Computed values

## BaCd$_{2}$O$_{3}$ (Pmmn)
a search for surface states (r²SCAN) results
surface band gap (semilocal DFT): 1.02 eV